{"compound": "WZr2SnTe8", "space_group": "P3m1", "method": "rev-vdW-DF2", "conventional cell volume (12 atoms) [Å³]": 349.0}
{"compound": "PdCu2", "space_group": "I4/mmm", "method": "PBEsol", "volume of the conventional unit cell [Å³]": 74.58, "number of atoms in the cell": 6, "volume per atom [Å³]": 12.43}